Formula	Symmetry	Method	Heat of formation [eV/atom]
Sc$_3$P	Pnma, no. 62	r2SCAN meta-GGA	-0.89
MgCdZnS3	R3m	HSE06 hybrid DFT	-1.09
SrCaNBr	R3m	r2SCAN meta-GGA	-1.56
MgTi$_4$AlC$_2$	P$\bar{6}$m2, no. 187	GGA-PBEsol	-0.64